Q: What does r2SCAN+rVV10 give for Rb2CeSc2S6 in #12 (for T = 300 K)?
A: The frequency below which heat is carried (50%) is 46 cm-1 and the frequency below which heat is carried (90%) is 164 cm-1.

Q: What does DFT-r2SCAN give for SrNi2Sn2 in C2/m (remark: elastically unstable)?
A: The elastic constant (C11) is 103 GPa, the elastic constant (C12) is 58.0 GPa, the elastic constant (C13) is 47.4 GPa, the elastic constant (C22) is 104 GPa, the elastic constant (C23) is 46.3 GPa and the elastic constant (C33) is 92.7 GPa.

Q: What does DFT-r2SCAN give for MgIrGe in #189?
A: The unscreened plasma energy of free electrons is 4.65 eV, the least unscreened plasma energy over polarisations is 3.62 eV, the lowest plasmon is 3.60 eV, the width of clear window above plasmon is 0.00 eV, the sunlight absorbed by an opaque piece is 44 % and the daylight through a 10 nm film is 26 %.

Task: estimate the r2SCAN+D3(BJ) result for copper(I) cyanide (CuCN) in #160.
Answer: elastic constant C44 0.32 GPa

Task: estimate the PBEsol+DMFT result for tin on the aluminum site (12-fold site) in Mn2CoAl3 in #123 (1 of 12 replaced).
Answer: largest lasting moment of a d shell in the paramagnet 2.281 μB and largest instantaneous moment of a d shell 2.775 μB

Q: What does DFT-PBEsol give for CoBiS in Pmn21 (+2.25% biaxial strain in the (010) plane) (remark: without LO-TO splitting)?
A: The highest zone-center phonon is 321 cm-1.

Q: What does DFT-r2SCAN give for a beta-bismuth niobate(001) slab?
A: The surface ionization energy is 7.1 eV.

Q: What does DFT-r2SCAN give for MgRh4CuGa2 in #123?
A: The elastic constant (C11) is 327 GPa, the elastic constant (C12) is 105 GPa, the elastic constant (C13) is 147 GPa, the elastic constant (C33) is 284 GPa, the elastic constant (C44) is 110 GPa and the elastic constant (C66) is 66.4 GPa.

Task: estimate the DFT-HSE06 result for lanthanum beryllate (La2Be2O5) in #15.
Answer: calculated least direct gap 5.70 eV and calculated band gap with spin-orbit coupling 5.68 eV

Task: estimate the DFT-r2SCAN result for La2AgAu4Zn3 in #115.
Answer: states at the Fermi level per eV per atom of its element (La 5d) 1.17, states at the Fermi level per eV per atom of its element (La 4f) 0.15, states at the Fermi level per eV per atom of its element (Ag 4d) 0.039, states at the Fermi level per eV per atom of its element (Au 5d) 0.074 and states at the Fermi level per eV per atom of its element (Zn 3d) 0.008

Task: estimate the DFT-r2SCAN result for Ag2Cu3 in #129.
Answer: volume 14 Å³/atom

Task: estimate the r2SCAN with spin–orbit coupling result for conduction electrons in SrCuP in #194 (remark: The undoped crystal's own electrons and holes change the coefficient by 10 μV/K or more up to 10²⁰ per cm³ at 300 K, up to 10²⁰ at 600 K and up to 10²¹ at 900 K, and the second set's often at heavier doping and lower temperature too. Those values, of which some even have their sign reversed, hang on the overlap, and on giving electrons and holes the same relaxation time. r2SCAN can close a real gap. HSE06 gives these bands a gap of 0.35 eV).
Answer: Seebeck coefficient at 900 K (doping 1e+18 per cm³) 16 μV/K, Seebeck coefficient at 900 K (doping 1e+19 per cm³) 13 μV/K, Seebeck coefficient at 900 K (doping 1e+20 per cm³) -17 μV/K and Seebeck coefficient at 900 K (doping 1e+21 per cm³) -105 μV/K

Q: What does DFT-r2SCAN give for AgMg(SO4)2 in #2?
A: The elastic constant (C45) is -6.8 GPa, the elastic constant (C46) is 1.6 GPa and the elastic constant (C56) is -0.1 GPa.

Task: estimate the PET-OMAD-S (machine-learned potential) result for LaAlTeSe in #1 (superlattice with 2/2 periodicity).
Answer: formation energy -1.2 eV/atom

Q: What does DFT-r2SCAN give for CoCu in #166?
A: The width of hyperbolic range is 0.00 eV and the mean interband ε2 from 800 to 2500 nm is 36.

Task: estimate the DFT-r2SCAN result for CaY4S7 in Cm (remark: signs depend on the cell's orientation).
Answer: second-harmonic coefficient (d13) 3.33 pm/V, second-harmonic coefficient (d31) 3.04 pm/V, second-harmonic coefficient (d33) -2.75 pm/V, second-harmonic coefficient (d12) -1.47 pm/V, second-harmonic coefficient (d11) 1.18 pm/V and second-harmonic coefficient (d32) -0.47 pm/V